First-principles data

Task: estimate the rMS-RPBEl result for HfZr2TiS6O2 (C2).
Answer: unit cell volume 551.0 Å³, number of formula units Z 2 and volume per atom 22.96 Å³

Task: estimate the HISS result for C₂CrN₄Nb₄V (#8).
Answer: conventional cell volume (24 atoms) 238.9 Å³